Calculated properties

Sr2Pt4CuGe3 (space group P-4m2)
functional: r2SCAN
D(EF): 0.48 per eV per atom

La₃Ga₁₁ (space group #71)
functional: r2SCAN
D(EF): 0.27 per eV per atom

Co2RuTa4Se12 (space group C2/m)
functional: r²SCAN+rVV10
D(EF): 0.22 per eV per atom

BaCuSb₂ (space group #129)
functional: r²SCAN+rVV10
D(EF): 0.51 per eV per atom

NiRh₄ZnGa₂ (space group #123)
functional: r2SCAN
D(EF): 0.36 per eV per atom

Y₂GeTe (space group #160)
functional: r²SCAN+rVV10
D(EF): 0.070 per eV per atom

LaRhZnSi2 (space group I-4m2)
functional: r2SCAN
D(EF): 0.44 per eV per atom

Hf₂NbGa₂ (space group #127)
functional: r2SCAN
D(EF): 0.70 per eV per atom

AgTaNbS₄ (space group #156)
functional: r²SCAN+rVV10
D(EF): 0.36 per eV per atom

Ca₂AgAu (space group #26)
functional: r2SCAN
D(EF): 0.50 per eV per atom

BaCaPdAl (space group #160)
functional: r²SCAN+rVV10
D(EF): 0.77 per eV per atom

CaPd₂In₄ (space group #62)
functional: r2SCAN
D(EF): 0.40 per eV per atom